Calculations on gamma-MoC (P-6m2) with PBEsol yield an electron–phonon coupling constant times mean square phonon energy of 554 meV² and a logarithmic average phonon frequency ω_log of 45.6 meV.
With PBEsol, we obtain for CsCl-type TiRe an electron–phonon coupling constant times mean square phonon energy of 176 meV² and a logarithmic average phonon frequency ω_log of 19.7 meV.
Calculations on Pd2PtAg intermetallic (No. 65) with PBEsol yield an electron–phonon coupling constant times mean square phonon energy of 57 meV² and a logarithmic average phonon frequency ω_log of 13.5 meV.